Compound	Space group	Case	Method	Result
ScAlN2	C2/m	+2% uniaxial strain along [100], other dimensions held	PET-OMAD-S (machine-learned potential)	energy relative to the unstrained structure 5.683 meV atom⁻¹; uniaxial tensile stress (negative in compression) 9.219 GPa
Ge2 Ni1 Pt1 Ti2	R3m, No. 160	+2% uniaxial strain parallel to [0001]	GGA-PBEsol	energy relative to the unstrained structure 4.413 meV atom⁻¹; uniaxial tensile stress (negative in compression) 4.403 GPa
Mg4 O7 Zn3	I4/mmm, No. 139	ε_biax = -4.5% in the (001) plane	GGA-PBEsol	energy relative to the unstrained structure 43.76 meV atom⁻¹; average in-plane normal stress (+ tensile, − compressive) -17.99 GPa
InAl3P2As2	R3m	-1% biaxial strain in the (0001) plane	GFN1-xTB (tight binding)	energy relative to the unstrained structure 1.863 meV atom⁻¹; average in-plane normal stress (+ tensile, − compressive) -1.321 GPa